DFT-r2SCAN run on V2Na2As2O (I4/mmm, #139) finished: conventional cell volume = 240.4 Å³, number of formula units Z = 2, volume per atom = 17.17 Å³
DFT-HSE06 run on Ga2AlAsSb2 (Imm2) finished: conventional cell volume = 322.4 Å³, number of formula units Z = 2
DFT-PBE run on Co3Nd2B2C4 (Cmmm, #65) finished: conventional cell volume (Z = 2) = 226.4 Å³
DFT-HSE06 run on Mo3Ir2O12 (R-3c, #167) finished: conventional cell volume (hexagonal axes) = 1770 Å³, number of atoms in the cell = 102
DFT-PBEsol run on Cu7Rh (P-6m2, #187) finished: conventional cell volume = 102.8 Å³, number of atoms in the cell = 8, volume per atom = 12.86 Å³
DFT-r2SCAN run on W11Li9N20 (C2/m, #12) finished: conventional cell volume (80 atoms) = 756.8 Å³, volume per atom = 9.460 Å³
DFT-r2SCAN run on TlYbZnCl7 (P-1) finished: conventional cell volume (Z = 8) = 2365 Å³
DFT-PBE run on TaAs (P63mc) finished: conventional cell volume = 75.02 Å³, number of formula units Z = 2, volume per atom = 18.76 Å³